Simulation summary

Within r2SCAN, for one domain at 0 K, MgS [F-43m] is found to have a size of the longitudinal piezoelectric coefficient d along c of 0.0 pC/N.